Q: What does r2SCAN+rVV10 give for Rb₃SbTe₃ (P2₁3, cubic)?
A: The density is 4.14 g/cm³, the energy above competing phases is -53 meV/atom and the cohesive energy is 2.77 eV/atom.

Task: estimate the r2SCAN result for the lithium magnesium sulfide Li₂Mg₅S₆ (P4₂/nmc, tetragonal).
Answer: density 1.99 g/cm³, energy above competing phases 42 meV/atom and cohesive energy 3.86 eV/atom

Task: estimate the r2SCAN+U result for ordered Sr₀.₀₆₂₅Ca₀.₉₃₇₅CuO₂ (I4/mmm, tetragonal).
Answer: density 4.88 g/cm³ and energy above competing phases 14 meV/atom

Q: What does r2SCAN+U+rVV10 give for the thallium copper oxide Tl₄Cu₉O₈ (C2/m, monoclinic)?
A: The density is 7.80 g/cm³ and the energy above competing phases is 136 meV/atom.

Q: What does r2SCAN give for La₂Sc₃Ni₅ intermetallic (Pmmn, orthorhombic)?
A: The density is 6.22 g/cm³, the energy above competing phases is 66 meV/atom, the cohesive energy is 4.65 eV/atom and the states at Fermi level is 0.79 per eV per atom.

Q: What does r2SCAN give for the indium sulfide InS (I4/mmm, tetragonal)?
A: The density is 5.46 g/cm³.
When InS (orthorhombic, Pnnm) is measured, the density is 5.2 g/cm³ (298 K).

Q: What does a learned potential give for glassy Ge–Si–Te–Se (29 at.% Ge, 9 at.% Si, 47.7 at.% Te and 14.3 at.% Se)?
A: The density is 4.800 g/cm³, the number density is 30.186 atoms/nm³ and the mean coordination is 2.813.

Q: What does r2SCAN give for the strontium silicide SrSi₂ (P3̄m1, trigonal)?
A: The density is 3.40 g/cm³, the energy above competing phases is 5 meV/atom, the cohesive energy is 4.13 eV/atom and the states at Fermi level is 0.17 per eV per atom.
Experimentally, SrSi2 (phase not stated) has a density of 3.35 g/cm³ (cubic).